Simulation summary

rhombohedral ordered Ge0.25Si0.75 in R3m by GFN1-xTB (tight binding) => unit cell volume (hexagonal axes) 270.3 Å³, number of atoms in the cell 12
orthorhombic intermetallic MgCoIn2 in Imm2 by r2SCAN => unit cell volume (Z = 2) 163.6 Å³
orthorhombic ordered Hf0.25Ti0.75N in Cmmm by GFN1-xTB (tight binding) => unit cell volume 149.3 Å³, number of atoms in the cell 16
orthorhombic Na4Mg2Zn2Sb3As in Fmm2 by AM05 => unit cell volume 1268 Å³, number of formula units Z 4
tetragonal intermetallic Lu2NiGa in P4/mmm by PBEsol => volume of the unit cell (Z = 1) 75.43 Å³
Er2NiSiGe in C2/m by PBE => cell volume 378.2 Å³, number of atoms in the cell 20, volume per atom 18.91 Å³
orthorhombic magnesium zinc tin oxide (MgZnSnO4) in Imma by r2SCANh => volume of the conventional unit cell 318.1 Å³, number of atoms in the cell 28, volume per atom 11.36 Å³
monoclinic SnSi2O6 in C2 by PBE => unit cell volume 266.1 Å³, number of formula units Z 2
tetragonal U2PN2 in I4/mmm by PBEsol => cell volume (10 atoms) 149.7 Å³
rhombohedral PbSrPBr in R3m by PET-OMat-S (machine-learned potential) => cell volume V (hexagonal axes, 12 atoms) 390.8 Å³
tetragonal potassium iridium germanide (KIrGe) in P4/nmm by r2SCAN => unit cell volume 144.5 Å³, number of formula units Z 2
PtTe2 in P-3m1 by r2SCAN+D4 => cell volume (3 atoms) 75.45 Å³
RbLiHfSe3 in Cmcm by r2SCAN+rVV10 => cell volume (Z = 4) 601.9 Å³
orthorhombic calcium magnesium oxide (Ca2MgO3) in Immm by PBEsol => conventional cell volume 146.7 Å³, number of atoms in the cell 12
trigonal K2PtAs2S6 in P-3 by r2SCAN => conventional cell volume 264.4 Å³, number of atoms in the cell 11
cubic tin sulfide (Sn3S4) in Pm-3m by r2SCAN+rVV10 => volume of the unit cell 163.7 Å³, number of formula units Z 1